Computed values

1. LaCu₂Sb₂O₄S₂ (I4/mmm, no. 139): r²SCAN+rVV10 (remark: metallic, and in good metals electrons carry most of the heat) bulk/shear modulus ratio 2.01, longitudinal sound velocity 4.52 km/s, transverse wave speed c_T 2.47 km/s, mean acoustic wave velocity 2.76 km/s, characteristic Debye temperature Θ 328 K, κ_L,min 0.84 W/m·K
2. La₂Ir₃AgAs₄ (lanthanum iridium silver arsenide) (P4̄m2, no. 115): r²SCAN (remark: metallic, and in good metals electrons carry most of the heat) bulk/shear modulus ratio 2.85, longitudinal sound velocity 4.36 km/s, transverse wave speed c_T 2.13 km/s, mean acoustic wave velocity 2.39 km/s, characteristic Debye temperature Θ 265 K, κ_L,min 0.66 W/m·K